Q: What does r²SCAN+U give for BaFeF$_{5}$ (P2$_{1}$/c)?
A: The compression modulus is 55 GPa.

Task: estimate the r²SCAN with spin–orbit coupling result for MoNi4Pt3 (Immm).
Answer: spin magnetisation 0.34 T

Task: estimate the LDA+U result for BaSm$_{2}$O$_{3}$ (P$\bar{3}$m1) (on the lattice of BaLa2O3).
Answer: magnetic moment per atom 1.94 μB/atom

Q: What does AM05 give for V2Rh3 (Immm)?
A: The average DOS within approximately ±0.2 eV of the Fermi level is 1.069 states/eV per atom.

Task: estimate the r2SCAN meta-GGA result for La2NiRh (Amm2).
Answer: ε$_{1}$ at 633 nm 1.1 and optical dielectric constant (imaginary part, 633 nm) 27

Task: estimate the HSE06 hybrid DFT result for the Sn$_{5}$Se$_{4}$(10$\bar{1}$) surface (P2$_{1}$/c) (outermost layer Se, subsurface Sn and Sn, from the bulk band edges).
Answer: surface electron affinity 4.88 eV

Q: What does HSE06 with spin–orbit coupling give for negative charge carriers (e⁻) in ordered CdTe$_{0.5}$Se$_{0.5}$ (R3m)?
A: The 300 K Seebeck coefficient when doped to 1e+18 carriers per cubic centimeter is -212 uV/K and the 300 K Seebeck coefficient when doped to 1e+19 carriers per cubic centimeter is -72 uV/K.

Q: What does r2SCAN meta-GGA give for the (041) surface of V2Rh5Ge (Pbam)?
A: The WF is 4.80 eV.

Task: estimate the r²SCAN+rVV10 result for C$_{8}$H$_{8}$O$_{4}$W (Aea2).
Answer: pressure coefficient of the band gap dE_g/dP -151 meV/GPa, calculated band-gap deformation potential dE_g/d ln V 1.51 eV, calculated derivative of the smallest direct gap with respect to ln V 1.43 eV and bulk modulus (K) 9.9 GPa

Q: What does r²SCAN+rVV10 give for ordered Hg$_{0.5}$Cd$_{0.5}$Te (Cm)?
A: The Hg 5d PDOS per atom integrated over occupied states is 10, the DOS-weighted average of E − E$_{VBM}$ over occupied Hg 5d states is -6.83 eV, the Cd 4d PDOS per atom integrated over occupied states is 10, the DOS-weighted average of E − E$_{VBM}$ over occupied Cd 4d states is -8.53 eV, the Te 5s PDOS per atom integrated over occupied states is 1.9 and the DOS-weighted average of E − E$_{VBM}$ over occupied Te 5s states is -11.11 eV.

Task: estimate the r2SCAN meta-GGA result for Ti2CrIr (P4/mmm).
Answer: ε$_{2}$ at 3 eV excluding the intraband (Drude) term 24 and ε$_{2}$ at 5 eV excluding the intraband (Drude) term 15

Q: What does r²SCAN+rVV10 give for CsLiMgPo$_{2}$ (I$\bar{4}$m2)?
A: The E above hull is 0.0 meV per atom, the cohesive energy is 2.89 eV/atom, the ρ is 5.49 g/cc and the heat of formation with spin-orbit effects included is -0.978 eV/atom.

Q: What does r2SCAN meta-GGA give for barium carbonate (C2/m)?
A: The E above hull is 34 meV per atom, the cohesive energy is 6.05 eV/atom and the ρ is 4.18 g/cc.
Experiment gives BaCO3 (Pnma) a density of 4.3 g/cm³ (synthetic).

Q: What does r²SCAN with HSE06 band edges give for the Al interstitial in cubic scandium oxide?
A: The zero-phonon energy for hole capture at a centre of charge 0 is 4.56 eV, the d$_{FC}$ (hole capture, initial charge state 0) is 0.89 eV, the average phonon energy ⟨ħω⟩ for hole trapping at a defect of charge 0 is 63 meV, the lower-bound Huang-Rhys factor for capture of a hole by the defect with charge 0 is 14.1 and the vertical emission energy for radiative hole capture by the 0 state is 3.67 eV.

Q: What does r²SCAN+rVV10 with the gap of HSE06, with independent particles give for PbZrO$_{4}$ (I4$_{1}$/a)?
A: The k (film, λ = 365 nm) is 0.16 and the index of refraction of the film at 365 nm is 2.81.

Task: estimate the HSE06 hybrid DFT result for NdHoGeCl$_{2}$ (P3m1) (remark: 4f levels left out).
Answer: calculated VBM–CBM gap 0.39 eV

Q: What does r2SCAN meta-GGA give for Au$_{14}$InSb (Amm2)?
A: The ρλ figure of merit along the worst transport axis is 19.0 ×10⁻¹⁶ Ω m².

Task: estimate the r2SCAN meta-GGA result for SrGaGeH (P3m1).
Answer: E above hull 0.0 meV per atom, cohesive energy 3.30 eV/atom and ρ 5.00 g/cc

Q: What does r2SCAN meta-GGA give for the Nb$_{2}$RuPdSn$_{2}$(101) surface (I$\bar{4}$2d) (outermost layer half a plane of NbSn, subsurface Pd)?
A: The outward relaxation of surface Nb atoms relative to the slab center is -1.89 Å and the outward relaxation of surface Sn atoms relative to the slab center is -0.25 Å.

Task: estimate the r²SCAN+rVV10 result for the cubic KBr(110)/cubic CdTe(110) interface, coincidence cell 2.
Answer: interface separation energy 0.475 J m-2, shortest nearest-neighbor distance across the interface 2.83 Å and interface dipole Δ -1.33 eV

Task: estimate the GGA-PBEsol result for SrPd5 (P6/mmm).
Answer: minimum optical phonon frequency ω$_{min}$ at the Γ point (imaginary modes negative) 63.40 1/cm

Task: estimate the r²SCAN+rVV10 result for C$_{10}$H$_{8}$N$_{4}$O$_{3}$S (P2$_{1}$).
Answer: E above hull 245 meV per atom, cohesive energy 5.07 eV/atom and ρ 1.67 g/cc

Task: estimate the r2SCAN meta-GGA result for Ca$_{2}$Cu$_{3}$ZnP$_{4}$ (P$\bar{4}$m2).
Answer: Ca 3d partial density of states at the Fermi level per eV per Ca atom 0.059, Cu 3d partial density of states at the Fermi level per eV per Cu atom 0.076, Zn 3d partial density of states at the Fermi level per eV per Zn atom 0.003 and P 3p partial density of states at the Fermi level per eV per P atom 0.18

Q: What does r2SCAN meta-GGA give for NiAs-type cobalt(II) sulfide (P6$_{3}$/mmc)?
A: The Co-site V$_{zz}$ is -1.90 ×10²¹ V/m², the η of the EFG at Co is 0.80, the magnitude of e²qQ/h at the Co site is 19.3 MHz, the frequency of the uppermost Co NQR line is 3.85 MHz, the S-site V$_{zz}$ is -2.10 ×10²¹ V/m² and the η of the EFG at S is 0.69.